DFT results

Within r2SCAN, tetragonal Al₃Ni₂Ta (P4/mmm) is found to have a unit-cell volume of 79.71 Å³, a number of formula units Z of 1 and a volume per atom of 13.28 Å³. Within MACE-MPA-0 (machine-learned potential), GaSn (P-6m2) is found to have a volume of the conventional unit cell of 142.8 Å³ and a number of formula units Z of 3. Sc4CoAg2Ga (R-3m) was studied in r2SCAN, where its volume of the conventional unit cell (hexagonal axes) equals 440.9 Å³, its number of formula units Z equals 3 and its volume per atom equals 18.37 Å³. InNb6S8 (P-3) was studied in r2SCAN+rVV10, where its unit cell volume (Z = 1) equals 271.4 Å³. Within SG4, hexagonal SnIn₂N (P6₃/mmc) is found to have a volume of the unit cell of 156.2 Å³ and a number of formula units Z of 2. Within vdW-DF2, tetragonal TiPbO₃ (remark: doubtful: it relaxed to a cell whose proportions differ from the given one's by over 8%) is found to have a unit cell volume (5 atoms) of 74.14 Å³ and a volume per atom of 14.83 Å³. MgCu2-type Fe₂Zr was studied in SevenNet-0 (machine-learned potential), where its cell volume equals 350.3 Å³ and its number of formula units Z equals 8. Within r2SCAN, rhombohedral ZrHf₂CAs (R3m) is found to have a unit cell volume (hexagonal axes, Z = 3) of 266.4 Å³. InS (Pnnm) was studied in PET-MAD-S 1.6 (machine-learned potential), where its conventional cell volume equals 197.9 Å³ and its number of formula units Z equals 4. Within PBE+D3(BJ), trigonal Sn₂SSe₃ (P3m1) is found to have a volume of the conventional unit cell of 148.7 Å³, a number of formula units Z of 1 and a volume per atom of 24.79 Å³. monoclinic InPt₂Si₂ (C2/m) was studied in r2SCAN, where its cell volume (10 atoms) equals 171.4 Å³. monoclinic Co₄Pd₄Fe (C2/m) was studied in PBEsol, where its volume of the conventional unit cell (Z = 2) equals 226.9 Å³.